crystal & space group & case & theory & maximum power factor divided by relaxation time at 300 K [×10¹⁰ W/(m K² s)] & maximum power factor divided by relaxation time at 600 K [×10¹⁰ W/(m K² s)] & maximum power factor divided by relaxation time at 900 K [×10¹⁰ W/(m K² s)] \\
\hline
monoclinic V$_2$O$_3$(SeO$_4$)$_2$ & C2/c, No. 15 & negative charge carriers (e⁻) & r2SCAN + spin-orbit coupling & 8.5 & 12 & 11 \\